Computed values

r2SCAN + spin-orbit coupling predicts that electron transport in CuKSe3Zr (Cmcm, No. 63) (remark: The undoped crystal's own electrons and holes change the coefficient by 10 μV/K or more up to 10¹⁹ per cm³ at 600 K and up to 10²⁰ at 900 K, and the second set's often at heavier doping and lower temperature too. Those values hang on the gap, and on giving electrons and holes the same relaxation time. r2SCAN usually makes a gap too narrow. HSE06 gives these bands a gap of 0.96 eV) has a maximum power factor divided by relaxation time at 300 K of 24 ×10¹⁰ W/(m K² s), a maximum power factor divided by relaxation time at 600 K of 41 ×10¹⁰ W/(m K² s) and a maximum power factor divided by relaxation time at 900 K of 51 ×10¹⁰ W/(m K² s).

HSE06 + spin-orbit coupling predicts that electrons in NaI·2H2O (P-1) has a maximum power factor divided by relaxation time at 300 K of 2.6 ×10¹⁰ W/(m K² s), a maximum power factor divided by relaxation time at 600 K of 7.1 ×10¹⁰ W/(m K² s) and a maximum power factor divided by relaxation time at 900 K of 13 ×10¹⁰ W/(m K² s).

r2SCAN + spin-orbit coupling gives electron transport in wurtzite gallium(III) arsenide (P63mc, No. 186) a maximum power factor divided by relaxation time at 300 K of 18 ×10¹⁰ W/(m K² s), a maximum power factor divided by relaxation time at 600 K of 62 ×10¹⁰ W/(m K² s) and a maximum power factor divided by relaxation time at 900 K of 120 ×10¹⁰ W/(m K² s).

HSE06 + spin-orbit coupling predicts that positive charge carriers (holes) in lead zirconium oxide (Cm, No. 8) has a maximum PF/τ at 300 K with a Seebeck coefficient of at least 100 μV/K in magnitude of 8.0 ×10¹⁰ W/(m K² s).

HSE06 + spin-orbit coupling gives positive charge carriers (holes) in AsLi2NaO4 (Pmn21, No. 31) (remark: The holes are so heavy that they may hop rather than move in bands, which the calculation assumes) a maximum power factor divided by relaxation time at 300 K of 11 ×10¹⁰ W/(m K² s), a maximum power factor divided by relaxation time at 600 K of 16 ×10¹⁰ W/(m K² s) and a maximum power factor divided by relaxation time at 900 K of 16 ×10¹⁰ W/(m K² s).

r2SCAN + spin-orbit coupling predicts that electron transport in sodium trithiophosphate (Cmc21, No. 36) has a maximum power factor divided by relaxation time at 300 K of 6.4 ×10¹⁰ W/(m K² s), a maximum power factor divided by relaxation time at 600 K of 19 ×10¹⁰ W/(m K² s) and a maximum power factor divided by relaxation time at 900 K of 31 ×10¹⁰ W/(m K² s).

r2SCAN + spin-orbit coupling predicts that electron transport in silicon monotelluride (Cmc21, No. 36) (remark: The undoped crystal's own electrons and holes change the coefficient by 10 μV/K or more up to 10¹⁸ per cm³ at 600 K and up to 10¹⁹ at 900 K, and the second set's often at heavier doping and lower temperature too. Those values hang on the gap, and on giving electrons and holes the same relaxation time. r2SCAN usually makes a gap too narrow. HSE06 gives these bands a gap of 0.91 eV) has a maximum PF/τ at 600 K with a Seebeck coefficient of at least 100 μV/K in magnitude of 16 ×10¹⁰ W/(m K² s) and a maximum PF/τ at 900 K with a Seebeck coefficient of at least 100 μV/K in magnitude of 33 ×10¹⁰ W/(m K² s).

r2SCAN + spin-orbit coupling gives positive charge carriers (holes) in CaSe6Sr5 (C2/m, No. 12) a maximum power factor divided by relaxation time at 300 K of 6.3 ×10¹⁰ W/(m K² s), a maximum power factor divided by relaxation time at 600 K of 17 ×10¹⁰ W/(m K² s) and a maximum power factor divided by relaxation time at 900 K of 32 ×10¹⁰ W/(m K² s).

HSE06 + spin-orbit coupling predicts that holes in Cu2MgGeSe4 (I-42m) has a maximum power factor divided by relaxation time at 300 K of 11 ×10¹⁰ W/(m K² s), a maximum power factor divided by relaxation time at 600 K of 38 ×10¹⁰ W/(m K² s) and a maximum power factor divided by relaxation time at 900 K of 68 ×10¹⁰ W/(m K² s).

HSE06 + spin-orbit coupling gives electron transport in Al2Cu2STe3 (C2, No. 5) a maximum PF/τ at 300 K with a Seebeck coefficient of at least 100 μV/K in magnitude of 1.9 ×10¹⁰ W/(m K² s) and a maximum PF/τ at 600 K with a Seebeck coefficient of at least 100 μV/K in magnitude of 27 ×10¹⁰ W/(m K² s).

r2SCAN + spin-orbit coupling predicts that holes in NaGaH3BP2O10 (C2/c) (remark: The holes are so heavy that they may hop rather than move in bands, which the calculation assumes) has a maximum power factor divided by relaxation time at 600 K of 11 ×10¹⁰ W/(m K² s) and a maximum power factor divided by relaxation time at 900 K of 11 ×10¹⁰ W/(m K² s).

r2SCAN + spin-orbit coupling predicts that positive charge carriers (holes) in Ca5SeTe4 (Immm, No. 71) has a maximum power factor divided by relaxation time at 300 K of 4.3 ×10¹⁰ W/(m K² s), a maximum power factor divided by relaxation time at 600 K of 12 ×10¹⁰ W/(m K² s) and a maximum power factor divided by relaxation time at 900 K of 20 ×10¹⁰ W/(m K² s).